[r²SCAN+rVV10] double perovskite cesium sodium scandium chloride: mass density = 3.22 g/cm^3, decomposition energy (negative if stable) = -29 meV/atom, energy of cohesion = 3.96 eV/atom
[r²SCAN+rVV10] elpasolite Br₆Cs₂InNa: mass density = 4.35 g/cm^3, decomposition energy (negative if stable) = 2 meV/atom, energy of cohesion = 3.07 eV/atom
[r2SCAN] AsLiMn (P4/nmm): mass density = 4.35 g/cm^3, energy of cohesion = 3.27 eV/atom; vs measured: density = 4.02 g/cm³ (LiMnP type, measured density)
[PBEsol] AlGeTi₃ (Pm-3m): mass density = 4.084 g/cm^3, average nearest-neighbor distance ⟨dNN⟩ = 2.504 Å, cell length a = 4.624 Å, mean distance d_avg of the 6 nearest atoms from the Ge site = 2.312 Å
[optB86b-vdW] rock salt strontium monoselenide: mass density = 4.56 g/cm^3, decomposition energy (negative if stable) = -468 meV/atom; vs measured: density = 4.53 g/cm³ (rock-salt, calculated density)
[r2SCAN] H₅Ir₂Mg₃ (Cm): mass density = 7.68 g/cm^3, decomposition energy (negative if stable) = -14 meV/atom, energy of cohesion = 3.54 eV/atom, N(EF) = 0.15 per eV per atom
[r2SCAN] O₄PbTlV (Ama2): mass density = 6.80 g/cm^3, energy of cohesion = 4.91 eV/atom
[r²SCAN+rVV10] BeCl₆CuTl₂ (P2₁/m): mass density = 4.64 g/cm^3, decomposition energy (negative if stable) = 22 meV/atom, energy of cohesion = 3.31 eV/atom
[r²SCAN+rVV10] F₅NaTi (P2₁/c): mass density = 3.05 g/cm^3, energy of cohesion = 5.01 eV/atom
[r²SCAN+rVV10] BeP₂RuTi₂ (P-4m2): mass density = 5.82 g/cm^3, energy of cohesion = 5.58 eV/atom, N(EF) = 0.52 per eV per atom
[r²SCAN+rVV10] Cs₂F₆NaTl (Fm-3m): mass density = 5.70 g/cm^3, decomposition energy (negative if stable) = -43 meV/atom, energy of cohesion = 3.78 eV/atom
[r2SCAN] As₂HfMn (P-3m1): mass density = 8.33 g/cm^3, decomposition energy (negative if stable) = -35 meV/atom, energy of cohesion = 4.67 eV/atom, N(EF) = 0.34 per eV per atom